Simulation summary

Calculations on ZnRuW [P4/nmm, No. 129] with DFT-r2SCAN yield a (ρλ)_max (worst transport axis) of 133 ×10⁻¹⁶ Ω m².
With DFT-r2SCAN, we obtain for Bi₂PdFeZr₂ [I4̄2d, No. 122] an average partial charge on zirconium by Bader partitioning of 1.48 e, an average partial charge on iron by Bader partitioning of -0.81 e, an average partial charge on palladium by Bader partitioning of -1.18 e and an average partial charge on bismuth by Bader partitioning of -0.48 e.
With OFR2, we obtain for Ga₄Ti₂Er [I4/mmm, No. 139] a maximum spin magnetic moment on a single atom of 2.676 μ_B.
With HSE06 + spin-orbit coupling, we obtain for conduction electrons in PbCdK₂ [Cmcm, No. 63] a Seebeck coefficient at 300 K and a carrier concentration of 1e+18 cm⁻³ of -477 μV/K, a Seebeck coefficient at 300 K and a carrier concentration of 1e+19 cm⁻³ of -284 μV/K, a Seebeck coefficient at 300 K and a carrier concentration of 1e+20 cm⁻³ of -114 μV/K and a Seebeck coefficient at 300 K and a carrier concentration of 1e+21 cm⁻³ of -39 μV/K.
Calculations on NaScSn2F8 [P-1] with r²SCAN+rVV10 yield a heat of formation of -3.12 eV atom⁻¹.
With DFT-r2SCAN, we obtain for CrPd15Sb4 [P4/mmm] an average partial charge on chromium by Bader partitioning of 0.95 e, an average partial charge on palladium by Bader partitioning of -0.24 e and an average partial charge on antimony by Bader partitioning of 0.65 e.
With DFT-r2SCAN, we obtain for InPd₁₄Hf [P4/mmm, No. 123] a N_5d(EF) of Hf in states/(eV·Hf atom) of 0.21, a N_4d(EF) of Pd in states/(eV·Pd atom) of 0.82, a N_5s(EF) of In in states/(eV·In atom) of 0.086 and a N_5p(EF) of In in states/(eV·In atom) of 0.28.
Calculations on Cr₂MnNa₃Se₆ [C2/m, No. 12] with DFT-r2SCAN yield a NN Cr–Se separation of 2.56 Å, a NN Mn–Se separation of 2.57 Å and a NN Na–Se separation of 2.90 Å.